Computed values

| compound | space group | functional | result |
|---|---|---|---|
| hexagonal Co3In6Al4 | P63/mmc, #194 | DFT-PBE | volume of the conventional unit cell 458.6 Å³; number of atoms in the cell 26 |
| monoclinic RbNa2Tl3Cl6 | C2/m, #12 | r²SCAN+rVV10 | unit-cell volume (24 atoms) 693.8 Å³ |
| tetragonal LuNi2B2C | I4/mmm, #139 | DFT-r2SCAN | unit cell volume (12 atoms) 124.8 Å³ |
| NaLi2MnO4 | Pmn21 | r²SCAN+U | unit cell volume 181.0 Å³; number of formula units Z 2 |
| MgScCuPt | P4mm | DFT-PBEsol | cell volume 65.14 Å³; number of formula units Z 1 |
| tetragonal RuNiAl2 | P4/mmm, #123 | DFT-PBEsol | volume of the unit cell 50.06 Å³; number of atoms in the cell 4 |
| K2LiBP2 | C2/m | AM05 | volume of the conventional unit cell (Z = 4) 589.1 Å³; volume per atom 24.55 Å³ |
| tetragonal Mo9CoB6 | I4/m, #87 | DFT-PBE | volume of the unit cell (32 atoms) 366.7 Å³ |
| tetragonal LiHSe | P4/nmm, #129 | r²SCAN+rVV10 | unit cell volume 109.0 Å³; number of formula units Z 2 |
| hexagonal GaB2 | P6/mmm, #191 | DFT-r2SCAN | volume of the conventional unit cell (Z = 1) 28.05 Å³ |
| trigonal Co2RuSi6 | P-3m1, #164 | PET-OMat-S (machine-learned potential) | unit-cell volume (9 atoms) 122.7 Å³ |
| Y3ScO6 | R3 | DFT-PBEsol | cell volume V (hexagonal axes) 405.0 Å³; number of atoms in the cell 30 |
| tetragonal CaH2 | P4/nmm, #129 | CHGNet 0.3.0+D3(BJ) (machine-learned potential) | volume of the unit cell 69.48 Å³; number of formula units Z 2; volume per atom 11.58 Å³ |
| tetragonal MoNi2Si2 | I4/mmm, #139 | TM | conventional cell volume 122.4 Å³; number of formula units Z 2; volume per atom 12.24 Å³ |
| tetragonal GeSi5 | I-4m2, #119 | GFN1-xTB (tight binding) | cell volume (Z = 2) 268.1 Å³ |
| orthorhombic LiDyO2 | Pnma, #62 | DFT-r2SCAN | cell volume 197.6 Å³; number of formula units Z 4; volume per atom 12.35 Å³ |
| monoclinic SrNi2Te3O8Cl2 | P21/c, #14 | r²SCAN+U+rVV10 | cell volume (64 atoms) 1071 Å³ |
| orthorhombic Cd3Se2Te | Imm2, #44 | Stillinger-Weber (force field) | unit-cell volume (12 atoms) 355.9 Å³; volume per atom 29.66 Å³ |
| hexagonal SnGe | P63/mmc, #194 | DFT-PBEsol | unit cell volume 94.89 Å³; number of formula units Z 2 |
| rhombohedral CdCl2 | R-3m, #166 | rVV10 | conventional cell volume (hexagonal axes, 9 atoms) 227.3 Å³ |
| orthorhombic RbCu2VS4 | Ama2, #40 | DFT-HSE06 | unit cell volume 762.5 Å³; number of formula units Z 4; volume per atom 23.83 Å³ |
| monoclinic InGa5As6 | Cm, #8 | PET-MAD-S 1.6 (machine-learned potential) | unit cell volume (24 atoms) 569.3 Å³ |
| monoclinic AgZnGaTe3 | Cm, #8 | DFT-r2SCAN | volume of the unit cell (12 atoms) 360.1 Å³ |
| tetragonal Ni2B | I4/mcm, #140 | PET-OMat-S (machine-learned potential) | conventional cell volume 104.8 Å³; number of formula units Z 4; volume per atom 8.734 Å³ |
| rhombohedral KRhSe2 | R-3m, #166 | DFT-r2SCAN | conventional cell volume (hexagonal axes, 12 atoms) 274.5 Å³ |
| rhombohedral InAlSb2 | R3m, #160 | PET-MAD-S 1.6 (machine-learned potential) | cell volume V (hexagonal axes) 385.6 Å³; number of formula units Z 3 |
| cubic Zr3Pt | Pm-3n, #223 | EAM (force field) | unit-cell volume 172.5 Å³; number of formula units Z 2 |
| monoclinic KOH | P21/c, #14 | vdW-DF2 | volume of the unit cell 178.6 Å³; number of atoms in the cell 12; volume per atom 14.88 Å³ |
| tetragonal Hf2NiRuSb2 | I-42d, #122 | DFT-r2SCAN | unit cell volume (Z = 4) 472.1 Å³ |
| trigonal Ti4MoAl | P3m1, #156 | DFT-PBEsol | unit cell volume (Z = 1) 94.50 Å³ |
| rhombohedral CsNdSe2 | R-3m, #166 | r²SCAN0 | unit-cell volume (hexagonal axes, 12 atoms) 415.3 Å³; volume per atom 34.61 Å³ |
| tetragonal CdCuZn2Se4 | I-42m, #121 | DFT (LDA) | unit cell volume 355.9 Å³; number of formula units Z 2; volume per atom 22.24 Å³ |